DFT results

Compound; Symmetry; Theory; Result
marcasite-type RuTe2; Pnnm; r2SCAN+rVV10; volume of the conventional unit cell (Z = 2) 137.2 Å³
TaSiCSn; Pmm2; PET-MAD-S 1.6 (machine-learned potential); "volume of the conventional unit cell 67.27 Å³; number of formula units Z 1"
Cd3Mg2Te5; I-4m2; DFT (PBEsol); "volume of the conventional unit cell 677.8 Å³; number of atoms in the cell 20; volume per atom 33.89 Å³"
PbAu2Ca2; P4/mbm; DFT (PBE); "volume of the conventional unit cell 258.3 Å³; number of formula units Z 2"
NiPtZr2; Pmn2_1; SevenNet-l3i5 (machine-learned potential); "volume of the conventional unit cell 145.9 Å³; number of atoms in the cell 8"
hcp Pd; P6_3/mmc; MACE-MPA-0 (machine-learned potential); "volume of the conventional unit cell (2 atoms) 31.23 Å³; volume per atom 15.61 Å³"
SnCdBeSiP4; I-4; r2SCAN meta-GGA; volume of the conventional unit cell (16 atoms) 331.8 Å³
In3NAs2; Imm2; DFT (PBEsol); "volume of the conventional unit cell (12 atoms) 277.6 Å³; volume per atom 23.14 Å³"
GaInSe2; P4/mmm; GAM; "volume of the conventional unit cell 105.0 Å³; number of atoms in the cell 4"
Cu2BaO4; Cmmm; r2SCAN+rVV10; "volume of the conventional unit cell 214.8 Å³; number of formula units Z 2"
LuKTe2; R-3m; HSE06 hybrid DFT; "volume of the conventional unit cell (hexagonal axes) 416.8 Å³; number of formula units Z 3"
Co4SiGe3; R3; DFT (PBE); "volume of the conventional unit cell (hexagonal axes) 289.3 Å³; number of formula units Z 3; volume per atom 12.05 Å³"
PbSiC; Cm; GAM; "volume of the conventional unit cell 290.4 Å³; number of atoms in the cell 12; volume per atom 24.20 Å³"
MgNa4Si2Se6; C2; DFT (PBEsol); volume of the conventional unit cell (26 atoms) 605.4 Å³
BeRhNb; P-62m; r2SCAN meta-GGA; volume of the conventional unit cell (9 atoms) 118.4 Å³
CuAl; Pm-3m; AM05; volume of the conventional unit cell (2 atoms) 25.84 Å³
ZnAg2SiO4; C2/m; DFT (PBEsol); "volume of the conventional unit cell 180.9 Å³; number of atoms in the cell 16; volume per atom 11.30 Å³"
Hf2Ti2Al3; P6/mmm; DFT (PBEsol); "volume of the conventional unit cell 120.7 Å³; number of atoms in the cell 7"
Y9Pt13; C2/m; r2SCAN meta-GGA; "volume of the conventional unit cell (Z = 2) 891.9 Å³; volume per atom 20.27 Å³"
KRbS; F-43m; r2SCAN meta-GGA; volume of the conventional unit cell (Z = 4) 439.9 Å³
Cd2PI; I-42d; r2SCAN+rVV10; "volume of the conventional unit cell (Z = 4) 505.0 Å³; volume per atom 31.56 Å³"
NaKN2Cl; C2/m; DFT-LDA; "volume of the conventional unit cell 364.5 Å³; number of atoms in the cell 20; volume per atom 18.23 Å³"
CaAg2Ge2; I4/mmm; r2SCAN meta-GGA; "volume of the conventional unit cell 203.7 Å³; number of atoms in the cell 10; volume per atom 20.37 Å³"
InAu2Ta2; I4/mmm; PET-OMAD-S (machine-learned potential); volume of the conventional unit cell (Z = 2) 182.4 Å³